Calculated properties

ScCoSn4 [I4/mcm] was studied in DFT-r2SCAN, where its absolute value of the nuclear quadrupole coupling constant of cobalt equals 26.7 MHz, its frequency of the uppermost Co NQR line equals 5.73 MHz, its electric field gradient (EFG) V_zz at tin nuclei equals 8.69 ×10²¹ V/m² and its quadrupole asymmetry parameter for tin equals 0.91.
Ti2TaFe3 [P4/mmm] was studied in DFT-r2SCAN, where its absolute value of the nuclear quadrupole coupling constant of tantalum equals 606 MHz and its frequency of the uppermost Ta NQR line equals 130 MHz.
Within DFT-r2SCAN, Co2Ni5Cu [Immm] is found to have an absolute value of the nuclear quadrupole coupling constant of copper of 7.10 MHz and a frequency of the uppermost Cu NQR line of 3.59 MHz.
Within DFT-r2SCAN, HfZrGe2Sb2 [P4mm] is found to have an absolute value of the nuclear quadrupole coupling constant of zirconium of 5.59 MHz, a frequency of the uppermost Zr NQR line of 1.68 MHz, an electric field gradient (EFG) V_zz at germanium nuclei of -17.0 ×10²¹ V/m², a quadrupole asymmetry parameter for germanium of 0.02, an absolute value of the nuclear quadrupole coupling constant of germanium of 80.7 MHz and a frequency of the uppermost Ge NQR line of 13.4 MHz.